Computed values

Calculations on VAsO4 (space group I41md, no. 109) with r2SCAN+U yield a volume of the unit cell of 235.0 Å³ and a number of formula units Z of 4.
Calculations on MnAgPO5 (space group P-1, no. 2) with MACE-MPA-0 (machine-learned potential) yield a volume of the unit cell of 193.7 Å³ and a number of formula units Z of 2.
With MS1, we obtain for In2MgRh3 (space group P-3m1, no. 164) a volume of the unit cell (6 atoms) of 94.77 Å³.
With r2SCAN+rVV10, we obtain for Np2RbCs3Te6 (space group C2/m, no. 12) a volume of the unit cell of 1028 Å³ and a number of formula units Z of 2.
With MACE-MPA-0 (machine-learned potential), we obtain for calcium titanate (CaTiO3) (space group P4/mbm, no. 127) a volume of the unit cell of 115.2 Å³, a number of formula units Z of 2 and a volume per atom of 11.52 Å³.
With SevenNet-0 (machine-learned potential), we obtain for CsKF2 (space group R-3m) a volume of the unit cell (hexagonal axes) of 288.1 Å³ and a number of atoms in the cell of 12.
Calculations on VLi3S4 (space group P-43m, no. 215) with r2SCAN+rVV10 yield a volume of the unit cell (Z = 1) of 202.3 Å³.
Calculations on ordered Al0.5Ga0.5P (space group P3m1, no. 156) with RPBE yield a volume of the unit cell (4 atoms) of 85.48 Å³.
With PET-MAD-S 1.6 (machine-learned potential), we obtain for HfAg2Cs2S4 (space group C222, no. 21) a volume of the unit cell of 526.9 Å³ and a number of atoms in the cell of 18.
Calculations on WSr3P4 (space group P63, no. 173) with r²SCAN yield a volume of the unit cell (Z = 2) of 494.2 Å³.
With MACE-MPA-0 (machine-learned potential), we obtain for ZrHfCN (space group R3m, no. 160) a volume of the unit cell (hexagonal axes) of 147.2 Å³ and a number of atoms in the cell of 12.
Calculations on Ti4W2C5Si (space group P3m1, no. 156) with GGA-PBEsol yield a volume of the unit cell of 133.6 Å³ and a number of atoms in the cell of 12.